Simulation summary

Within r²SCAN+U, orthorhombic CaYMn₂O₆ (space group Pmc2₁) is found to have an average Bader charge of Ca of 1.60 e, an average Bader charge of Y of 2.25 e, an average Bader charge of Mn of 1.90 e and an average Bader charge of O of -1.28 e. Within HSE06 + spin-orbit coupling, mobile holes (h⁺) in triclinic C₆H₁₆N₂O₁₀Te₂V₂ (space group P1̄) is found to have a Seebeck coefficient S at T = 600 K and doping concentration 1e+18 cm⁻³ of 684 μV K⁻¹, a Seebeck coefficient S at T = 600 K and doping concentration 1e+19 cm⁻³ of 486 μV K⁻¹, a Seebeck coefficient S at T = 600 K and doping concentration 1e+20 cm⁻³ of 288 μV K⁻¹ and a Seebeck coefficient S at T = 600 K and doping concentration 1e+21 cm⁻³ of 94 μV K⁻¹. tetragonal Sr₄Cu₂WMoO₁₂ (space group P4/m) was studied in r2SCAN meta-GGA, where its ω_max equals 839 cm⁻¹, its centroid of the phonon DOS equals 311 cm⁻¹, its equivalent Debye temperature for the first phonon frequency moment equals 597 K, its width of the largest phonon bandgap equals 44 cm⁻¹, its ZPVE equals 57.8 meV atom⁻¹ and its specific heat at constant volume at 298 K equals 0.423 J g⁻¹ K⁻¹. Within r²SCAN+rVV10 with HSE06 band edges, scandium niobate (110) [P2/c]/xenon(110) [Fm3̄m] is found to have a hole barrier from the film into the substrate of 0.149 eV and an electron barrier from the substrate into the film of -1.68 eV. rhombohedral In₂Ga₂AlN₅ (space group R3m) was studied in DFT-LDA, where its calculated band gap equals 0.60 eV. orthorhombic KHg₂F₇ (space group Cmmm) was studied in r2SCAN meta-GGA, where its electric field gradient Vzz at K equals -1.19 ×10²¹ V/m², its (Vxx − Vyy)/Vzz at the K site equals 0.70, its K NQCC (absolute value) equals 1.74 MHz and its highest nuclear quadrupole resonance frequency of potassium equals 0.938 MHz. Within r2SCAN meta-GGA, Ba4Pd3Pt (space group Pmm2) is found to have a bulk modulus B of 36 GPa. Within r2SCAN meta-GGA, orthorhombic Li₂AgTcF₈ (space group Cmmm) is found to have an electric field gradient Vzz at Tc of -6.74 ×10²¹ V/m², a (Vxx − Vyy)/Vzz at the Tc site of 0.42, a Tc NQCC (absolute value) of 21.0 MHz and a highest nuclear quadrupole resonance frequency of technetium of 3.45 MHz.